{"formula": "triclinic C16H12Cl2O2", "sg": "P-1, no. 2", "xc": "HSE06 hybrid DFT", "calculated least direct gap [eV]": 3.96, "calculated band gap with spin-orbit coupling [eV]": 3.89}
{"formula": "hexagonal YVN2", "sg": "P63/mmc, no. 194", "xc": "DFT (PBEsol)", "lowest optical phonon at the zone centre (negative if imaginary) [cm⁻¹]": 105.6}
{"formula": "monoclinic Ca3PdAl3", "sg": "C2/m, no. 12", "xc": "r2SCAN meta-GGA", "elastic constant (C11) [GPa]": 73.3, "elastic constant (C12) [GPa]": 32.0, "elastic constant (C13) [GPa]": 32.2, "elastic constant (C22) [GPa]": 51.2, "elastic constant (C23) [GPa]": 40.5, "elastic constant (C33) [GPa]": 87.8}
{"formula": "I-42d CuAlS2(101) on Pm-3m Ca3PN(110)", "xc": "r²SCAN+rVV10 with HSE06 band edges", "valence offset (film less substrate) [eV]": -2.34, "conduction offset (film less substrate) [eV]": -0.82}